Simulation summary

Q: What does HSE06 give for Cs2NaCrF6 (space group R-3m)?
A: The ε_inf is 2.25, the index of refraction is 1.50, the birefringence δ is 0.005, the sub-bandgap reflectance is 0.040 and the electronic polarizability is 11.9 Å³ per formula unit.

Task: estimate the r2SCAN + SOC result for CsMg4Mn6O15 (space group Im-3m).
Answer: spin-only magnetisation 0.85 T